* Na2MnO2 [Immm], double counting: following, kelvin: 600: PBEsol+DMFT at 600 K, paramagnetic DMFT spectral gap in the paramagnetic state 0.0 eV, largest long-time local moment (z component, paramagnetic DMFT) 4.3 μ_B, maximum DMFT instantaneous local moment √⟨m_z²⟩ 4.36 μ_B
* Co2ZrGe [Fm-3m], double counting: fixed, kelvin: 600: PBEsol+DMFT at 600 K with a fixed double counting, paramagnetic DMFT spectral gap in the paramagnetic state 0.0 eV, DMFT mass enhancement 1/Z 2.1, DMFT-calculated electronic heat capacity coefficient per f.u. 28.3 mJ/(mol K²), largest long-time local moment (z component, paramagnetic DMFT) 0.6 μ_B, maximum DMFT instantaneous local moment √⟨m_z²⟩ 1.45 μ_B